Simulation summary

## AgZn2AlTe4 (I-42m), neutral Al vacancy, Al-rich
r2SCAN+rVV10 results
unrelaxed formation energy: 3.77 eV
change of net moment: 1.1 μB

## K2PdAs2 (#63)
HSE06 + SOC results
undoped Seebeck coefficient with scattering by density of states (900 K): 108 μV/K

## Ta2BC (#63)
r2SCAN results
nearest neighbours (B–B): 1.85 Å
nearest neighbours (Ta–C): 2.12 Å

## C8H8BrNO2 (P21)
r2SCAN+rVV10 results
distance to the next valence band: 0.00 eV

## Ta29AsN50 (#8), (010) slab
r2SCAN results
surface energy: 1.20 J/m²

## AlTiVO6 (#102)
r2SCAN results
density: 4.24 g/cm³

## YAg(CO3)2 (#15)
r2SCAN results
electron Frohlich coupling: 3.27
electron polaron binding: 174 meV
electron polaron mass: 1.7 m_e
hole Frohlich coupling: 13.6
mean longitudinal polar phonon: 51 meV

## VTe2/1L-MoTe2 junction
r2SCAN+rVV10 results
unrelaxed work of separation: 0.330 J/m²
spacing: 3.60 Å
work function of the contact: 4.82 eV
change of vacuum level on adding the sheet: -0.137 eV

## Ag(C8H6ON4S)(PF6) (#8)
r2SCAN and r2SCAN+rVV10 results
remark: has imaginary modes
electronic permittivity: 3.09
refractive index: 1.76
birefringence: 0.235
reflectance below the gap: 0.075
electronic polarisability: 28.8 Å³ per formula unit
highest polar longitudinal frequency: 3244 cm-1

## Ra2LuCmO6 (Fm-3m)
r2SCAN results
site moments (Lu): -0.05 μB
site moments (Cm): 5.24 μB
site moments (O): -0.13 μB

## BaCu2P4 (#70), electron carriers
HSE06 + SOC results
Seebeck coefficient at 900 K (doping 1e+18 per cm³): -3 μV/K
Seebeck coefficient at 900 K (doping 1e+19 per cm³): -6 μV/K
Seebeck coefficient at 900 K (doping 1e+20 per cm³): -30 μV/K
Seebeck coefficient at 900 K (doping 1e+21 per cm³): -66 μV/K

## SrNi4Ga2 (I4/mcm)
r2SCAN results
volume: 14.9 Å³ per atom